Calculations on C14H13N3O (space group P21) with r²SCAN+rVV10 yield an average atomic basin volume of carbon from Bader analysis of 10.2 Å³, an average atomic basin volume of hydrogen from Bader analysis of 6.6 Å³, an average atomic basin volume of oxygen from Bader analysis of 14.0 Å³ and an average atomic basin volume of nitrogen from Bader analysis of 13.9 Å³.
Calculations on tetragonal YbPt2Si2 (space group #139) with r²SCAN yield an average atomic basin volume of ytterbium from Bader analysis of 15.1 Å³, an average atomic basin volume of platinum from Bader analysis of 21.8 Å³ and an average atomic basin volume of silicon from Bader analysis of 13.4 Å³.
With r²SCAN+rVV10, we obtain for Tl2ZnGeSe4 (space group I-42m) an average atomic basin volume of thallium from Bader analysis of 26.8 Å³, an average atomic basin volume of zinc from Bader analysis of 14.5 Å³, an average atomic basin volume of germanium from Bader analysis of 15.3 Å³ and an average atomic basin volume of selenium from Bader analysis of 30.8 Å³.
Calculations on tetragonal VFe5 (space group #123) with r²SCAN yield an average atomic basin volume of vanadium from Bader analysis of 10.2 Å³ and an average atomic basin volume of iron from Bader analysis of 12.3 Å³.
With r²SCAN, we obtain for orthorhombic Hf2Co5B4 (space group #69) an average atomic basin volume of hafnium from Bader analysis of 12.4 Å³, an average atomic basin volume of cobalt from Bader analysis of 11.0 Å³ and an average atomic basin volume of boron from Bader analysis of 8.3 Å³.
Calculations on tetragonal TaV2Mn3 (space group #123) with r²SCAN yield an average atomic basin volume of tantalum from Bader analysis of 17.2 Å³, an average atomic basin volume of vanadium from Bader analysis of 11.5 Å³ and an average atomic basin volume of manganese from Bader analysis of 14.5 Å³.
With r²SCAN+U+rVV10, we obtain for WTeBr9 (space group P21/m) an average atomic basin volume of tungsten from Bader analysis of 13.4 Å³, an average atomic basin volume of tellurium from Bader analysis of 20.6 Å³ and an average atomic basin volume of bromine from Bader analysis of 35.6 Å³.
Calculations on Ba2Fe2N3 (space group Cmce) with r²SCAN yield an average atomic basin volume of barium from Bader analysis of 25.4 Å³, an average atomic basin volume of iron from Bader analysis of 14.7 Å³ and an average atomic basin volume of nitrogen from Bader analysis of 15.8 Å³.
With r²SCAN, we obtain for orthorhombic Y3Mg2RuIr2Zn (space group #38) an average atomic basin volume of yttrium from Bader analysis of 15.5 Å³, an average atomic basin volume of magnesium from Bader analysis of 6.7 Å³, an average atomic basin volume of ruthenium from Bader analysis of 34.2 Å³, an average atomic basin volume of iridium from Bader analysis of 33.8 Å³ and an average atomic basin volume of zinc from Bader analysis of 16.8 Å³.
With r²SCAN+U, we obtain for monoclinic Hg2PdNpO6 (space group #12) an average atomic basin volume of mercury from Bader analysis of 18.4 Å³, an average atomic basin volume of palladium from Bader analysis of 15.6 Å³, an average atomic basin volume of neptunium from Bader analysis of 14.0 Å³ and an average atomic basin volume of oxygen from Bader analysis of 12.1 Å³.
Calculations on Cs2TlRhF6 (space group Fm-3m) with r²SCAN yield an average atomic basin volume of cesium from Bader analysis of 34.7 Å³, an average atomic basin volume of thallium from Bader analysis of 25.7 Å³, an average atomic basin volume of rhodium from Bader analysis of 11.9 Å³ and an average atomic basin volume of fluorine from Bader analysis of 14.9 Å³.
Calculations on monoclinic CrMnCo4 (space group #12) with r²SCAN yield an average atomic basin volume of chromium from Bader analysis of 10.5 Å³, an average atomic basin volume of manganese from Bader analysis of 11.0 Å³ and an average atomic basin volume of cobalt from Bader analysis of 12.1 Å³.